K$_{2}$CuNbSe$_{4}$ (space group #70), (100) facet, thickness t = 4.3 Å
functional: HSE
remark: doubtful: a missing or small moment may come from starting with too little spin, or none
work function φ: 3.57 eV

eta-Ti$_{4}$Zn$_{2}$N
functional: r²SCAN
electric field gradient V$_{zz}$ at Zn: 2.75 ×10²¹ V/m²
asymmetry parameter of the electric field gradient at Zn: 0.00
abs(C$_{Q}$) for Zn: 8.12 MHz
highest NQR transition frequency for Zn: 2.44 MHz
electric field gradient V$_{zz}$ at N: 0.10 ×10²¹ V/m²
asymmetry parameter of the electric field gradient at N: 0.00

RbCl$_{2}$ (space group #139), biaxial ε$_{∥}$ = +1.5%, (110) plane
functional: HISS
computed band gap E$_{g}$: 5.23 eV

Zr$_{5}$VC$_{6}$ (space group #164)
functional: GGA-PBEsol
room-temperature resistivity: 124.0 μΩ cm